DFT results

Crystal & Space group & Case & Theory & Remark & Result \\
\hline
2H-MoTe2 & P63/mmc & interstitial H & r²SCAN+rVV10 with HSE06 band edges & - & ZPL (h⁺ capture at q = 0) 1.03 eV; 300 K emission peak width (FWHM) for capture of a VBM hole by the 0 charge state 0.23 eV \\
dibarium titanate & P2$_1$/c, No. 14 & chlorine at the oxygen position, Wyckoff position 4e at (0.14, 0.68, 0.64) & r²SCAN with HSE06 band edges & further charges may be stable & ZPL (h⁺ capture at q = 0) 4.35 eV; reorganization energy for hole capture by the q = 0 defect 1.26 eV; average phonon energy for hole capture in charge state 0 51 meV; classical barrier height E$_b$ for nonradiative h⁺ capture at q = 0 1.88 eV; PL peak position for radiative hole capture by the 0 charge state 3.08 eV; 300 K emission peak width (FWHM) for capture of a VBM hole by the 0 charge state 0.69 eV \\
NaRhZrO$_4$ & Imma, No. 74 & zirconium-on-rhodium antisite defect & r²SCAN with HSE06 band edges & - & ZPL (h⁺ capture at q = 0) 1.95 eV; classical barrier height E$_b$ for nonradiative h⁺ capture at q = 0 0.07 eV \\
ZnBeGe$_2$N$_4$ & I$\bar{4}$, No. 82 & nitrogen monovacancy & r²SCAN with HSE06 band edges & - & ZPL (h⁺ capture at q = 0) 2.55 eV; reorganization energy for hole capture by the q = 0 defect 0.54 eV; average phonon energy for hole capture in charge state 0 64 meV; lower-bound estimate of the Huang–Rhys parameter S for hole trapping in charge state 0 8.4; classical barrier height E$_b$ for nonradiative h⁺ capture at q = 0 1.87 eV; PL peak position for radiative hole capture by the 0 charge state 2.01 eV \\
Sr3WN4 & Pmn21 & Ce on Sr's site, site 4b at 0.24 0.33 0.5 & r²SCAN with HSE06 band edges & further charges may be stable & ZPL energy for electron capture by the +2 charge state 1.94 eV; d$_{FC}$ (electron capture, initial charge state +2) 0.52 eV; average phonon energy ⟨ħω⟩ for electron trapping at a defect of charge +2 68 meV; Huang–Rhys factor S (lower bound, electron capture, q = +2) 7.7; classical barrier for nonradiative electron capture in the +2 charge state 0.96 eV; vertical emission energy for radiative electron capture by the +2 state 1.41 eV \\
lanthanum oxyselenide & P$\bar{3}$m1, No. 164 & nitrogen at the selenium position & r²SCAN with HSE06 band edges & - & ZPL energy for electron capture by the 0 charge state 2.33 eV; d$_{FC}$ (electron capture, initial charge state 0) 0.86 eV; average phonon energy ⟨ħω⟩ for electron trapping at a defect of charge 0 32 meV; Huang–Rhys factor S (lower bound, electron capture, q = 0) 26.8; classical barrier for nonradiative electron capture in the 0 charge state 0.63 eV; vertical emission energy for radiative electron capture by the 0 state 1.47 eV \\
wurtzite GaAs & P63mc & As on Ga's site & r²SCAN with HSE06 band edges & further charges may be stable & ZPL energy for electron capture by the +1 charge state 0.75 eV; d$_{FC}$ (electron capture, initial charge state +1) 0.14 eV; average phonon energy ⟨ħω⟩ for electron trapping at a defect of charge +1 25 meV; Huang–Rhys factor S (lower bound, electron capture, q = +1) 5.8; classical barrier for nonradiative electron capture in the +1 charge state 0.63 eV; vertical emission energy for radiative electron capture by the +1 state 0.60 eV \\
ordered Ga$_{0.75}$Al$_{0.25}$Sb & P$\bar{4}$3m, No. 215 & native antimony interstitial & r²SCAN+rVV10 with HSE06 band edges & - & ZPL (h⁺ capture at q = -1) 0.64 eV; reorganization energy for hole capture by the q = -1 defect 0.10 eV; average phonon energy for hole capture in charge state -1 20 meV; lower-bound estimate of the Huang–Rhys parameter S for hole trapping in charge state -1 5.2; classical barrier height E$_b$ for nonradiative h⁺ capture at q = -1 0.68 eV; PL peak position for radiative hole capture by the -1 charge state 0.53 eV \\
CdZnTe2 & P-4m2 & Te on Cd's site & r²SCAN+rVV10 with HSE06 band edges & - & ZPL (h⁺ capture at q = -1) 1.36 eV; reorganization energy for hole capture by the q = -1 defect 0.69 eV; average phonon energy for hole capture in charge state -1 8 meV; lower-bound estimate of the Huang–Rhys parameter S for hole trapping in charge state -1 89.5; classical barrier height E$_b$ for nonradiative h⁺ capture at q = -1 0.16 eV; PL peak position for radiative hole capture by the -1 charge state 0.67 eV \\
Mg$_3$Te$_2$Se & Cc, No. 9 & nitrogen at the tellurium position, site 4a: 0.39 0.25 0.64 & r²SCAN+rVV10 with HSE06 band edges & further charges may be stable & ZPL energy for electron capture by the 0 charge state 2.39 eV; d$_{FC}$ (electron capture, initial charge state 0) 0.40 eV; average phonon energy ⟨ħω⟩ for electron trapping at a defect of charge 0 27 meV; Huang–Rhys factor S (lower bound, electron capture, q = 0) 15.2; classical barrier for nonradiative electron capture in the 0 charge state 2.44 eV; vertical emission energy for radiative electron capture by the 0 state 1.99 eV \\
YGaS3 & Ama2 & Ga vacancy & r²SCAN+rVV10 with HSE06 band edges & further charges may be stable & ZPL energy for electron capture by the 0 charge state 1.58 eV; d$_{FC}$ (electron capture, initial charge state 0) 0.78 eV; average phonon energy ⟨ħω⟩ for electron trapping at a defect of charge 0 29 meV; Huang–Rhys factor S (lower bound, electron capture, q = 0) 27.1; classical barrier for nonradiative electron capture in the 0 charge state 0.20 eV; vertical emission energy for radiative electron capture by the 0 state 0.80 eV \\
calcium pyroselenite & Pbca, No. 61 & nitrogen at the oxygen position, 8c lattice site at (0.24, 0.13, 0.77) in reduced coordinates & r²SCAN with HSE06 band edges & - & ZPL energy for electron capture by the 0 charge state 3.11 eV; d$_{FC}$ (electron capture, initial charge state 0) 0.99 eV; average phonon energy ⟨ħω⟩ for electron trapping at a defect of charge 0 57 meV; Huang–Rhys factor S (lower bound, electron capture, q = 0) 17.4; classical barrier for nonradiative electron capture in the 0 charge state 1.14 eV; vertical emission energy for radiative electron capture by the 0 state 2.12 eV \\